{"compound": "AsAuPt6", "space_group": "Fm-3m, No. 225", "method": "GGA-PBEsol", "Poisson's ratio (Hill average)": 0.417, "longitudinal speed of sound in a polycrystal [km/s]": 3.932, "transverse speed of sound in a polycrystal [km/s]": 1.481, "elastic Debye temperature [K]": 201.0}
{"compound": "GePdSr2", "space_group": "Amm2, No. 38", "method": "GGA-PBEsol", "Poisson's ratio (Hill average)": 0.326, "longitudinal speed of sound in a polycrystal [km/s]": 3.394, "transverse speed of sound in a polycrystal [km/s]": 1.724, "elastic Debye temperature [K]": 189.3}
{"compound": "AlO4Ta", "space_group": "F-43m, No. 216", "method": "GGA-PBEsol", "Poisson's ratio (Hill average)": 0.400, "longitudinal speed of sound in a polycrystal [km/s]": 6.360, "transverse speed of sound in a polycrystal [km/s]": 2.596, "elastic Debye temperature [K]": 304.1}
{"compound": "BaO3Ta", "space_group": "Pm-3m, No. 221", "method": "GGA-PBEsol", "Poisson's ratio (Hill average)": 0.282, "longitudinal speed of sound in a polycrystal [km/s]": 6.045, "transverse speed of sound in a polycrystal [km/s]": 3.329, "elastic Debye temperature [K]": 464.0}